DFT-LDA gives AlW5 [C2/m] a volume of the conventional unit cell (Z = 2) of 182.6 Å³.
HSE gives ilmenite-type zinc metatitanate a unit cell volume (hexagonal axes, 30 atoms) of 310.5 Å³.
WC gives NaAg2AlF6 [R-3] a cell volume (hexagonal axes, 30 atoms) of 377.0 Å³.
GGA-PBEsol gives ScInGa2N4 [P1] a unit cell volume (16 atoms) of 208.5 Å³.
GGA-PBEsol gives PtRhIn2 [P4/mmm] a volume of the conventional unit cell (4 atoms) of 67.06 Å³ and a volume per atom of 16.76 Å³.
MACE-MPA-0 (machine-learned potential) predicts that Ni5Pt3 [I-4m2] has a volume of the unit cell of 205.8 Å³, a number of formula units Z of 2 and a volume per atom of 12.86 Å³.
DFT-LDA predicts that KNaCdSnS4 [I-4] has a cell volume V of 399.6 Å³ and a number of atoms in the cell of 16.
MACE-MPA-0 (machine-learned potential) gives TlPtF3 [Pm-3m] a cell volume (5 atoms) of 85.93 Å³ and a volume per atom of 17.19 Å³.